Simulation summary

Formula; Symmetry; System; Functional; Atomic volume [Å³ per atom]
Sr₁₂Co₁₀O₂₇; No. 1; -; r2SCAN+U; 13.7
TiNi₂; No. 227; -; DFT-PBEsol; 12.1
CaMnFeF6; P42nm; -; r2SCAN+U; 13.7
ordered MgS₀.₅Se₀.₅; No. 115; [001] axis strained uniaxially by -1.2%; DFT (LDA); 23.6
Sr₆Au₃N; No. 14; -; DFT-r2SCAN; 31.4
HfPdAgAl; No. 216; -; HISS; 16.9
Mg2Cd3Se3Te2; R3m; -4.5% biaxial strain in the (10-10) plane; DFT-PBEsol; 28.5
CrB-type YSi; -; [010] axis strained uniaxially by -1.5%; DFT-PBEsol; 20.8